{"formula": "hcp Ar", "case": "at 4 GPa", "xc": "PET-OMat-S+D3(BJ) (machine-learned potential)", "remark": "without LO-TO splitting", "maximum zone-center phonon frequency (no LO-TO splitting) [cm^-1]": 155}
{"formula": "V2MoO8", "sg": "Cm, No. 8", "xc": "r2SCAN+rVV10", "density of states effective mass for electrons [mₑ]": 3.0, "NC (300 K) [cm^-3]": 1.3e+20, "ΔE to next CB [eV]": 1.27, "hole effective mass [mₑ]": 2.8, "density-of-states mass md* for holes [mₑ]": 4.3, "valence band effective density of states Nv at 300 K [cm^-3]": 2.2e+20}
{"formula": "Sr3PtSn3", "sg": "C2/m", "xc": "DFT (r2SCAN)", "calculated electronic band gap [eV]": 0.00}
{"formula": "Ni7Cu", "sg": "Fm-3m, No. 225", "xc": "PET-OMat-S (machine-learned potential)", "remark": "without LO-TO splitting", "maximum zone-center phonon frequency (no LO-TO splitting) [cm^-1]": 304}